Computed values

| Formula | Space group | Functional | Result |
|---|---|---|---|
| LaAgZn2 | Pnma | r2SCAN | nearest neighbours (Zn–Zn) 2.62 Å; nearest neighbours (Ag–Zn) 2.70 Å; nearest neighbours (La–Zn) 3.09 Å |
| Ba3Cu2HgO6 | P4/mmm | r2SCAN | nearest neighbours (Cu–O) 1.96 Å; nearest neighbours (Hg–O) 1.98 Å; nearest neighbours (Ba–O) 2.70 Å |
| ScAl2 | P63/mmc | r2SCAN | nearest neighbours (Al–Al) 2.60 Å; nearest neighbours (Sc–Al) 3.11 Å |
| Cs2KGeBr5 | Cmc21 | r2SCAN+rVV10 | nearest neighbours (Ge–Br) 2.50 Å; nearest neighbours (K–Br) 3.21 Å; nearest neighbours (Cs–Br) 3.52 Å |
| BaPdO3 | C2/m | r2SCAN | nearest neighbours (Pd–O) 2.00 Å; nearest neighbours (Ba–O) 2.54 Å |
| Mg3In2 | R-3m | r2SCAN | nearest neighbours (Mg–In) 3.08 Å |
| C3H7N3O5 | C2/c | r2SCAN+rVV10 | nearest neighbours (H–O) 0.97 Å; nearest neighbours (H–N) 1.02 Å; nearest neighbours (C–O) 1.22 Å |
| Cu2Au8Al | C2/m | r2SCAN | nearest neighbours (Cu–Au) 2.66 Å; nearest neighbours (Au–Al) 2.68 Å |
| δ-dinickel silicide | - | r2SCAN | nearest neighbours (Ni–Si) 2.29 Å |
| high-temperature tetragonal lanthanum copper oxide | - | r2SCAN | nearest neighbours (Cu–O) 1.89 Å; nearest neighbours (La–O) 2.33 Å |
| Cr2F5 | C2/c | r2SCAN+U | nearest neighbours (Cr–F) 1.89 Å |
| Pt2VS6 | P-1 | r2SCAN+rVV10 | nearest neighbours (V–S) 2.24 Å; nearest neighbours (Pt–S) 2.36 Å |